K3AuSn4 (Pmmn) by r²SCAN -> average second-order on-site IFC of K atoms 20 N/m, average second-order on-site IFC of Au atoms 69 N/m, average second-order on-site IFC of Sn atoms 85 N/m
layered α-LiAlO₂ by r²SCAN -> average second-order on-site IFC of Li atoms 63 N/m, average second-order on-site IFC of Al atoms 361 N/m, average second-order on-site IFC of O atoms 261 N/m
orthorhombic K₂Se₃ (Cmc2₁) by r2SCAN+rVV10 -> average second-order on-site IFC of K atoms 31 N/m, average second-order on-site IFC of Se atoms 89 N/m
KV(HPO3)2 (Cmc21) by r2SCAN+U -> average second-order on-site IFC of K atoms 29 N/m, average second-order on-site IFC of V atoms 329 N/m, average second-order on-site IFC of H atoms 165 N/m, average second-order on-site IFC of P atoms 960 N/m, average second-order on-site IFC of O atoms 334 N/m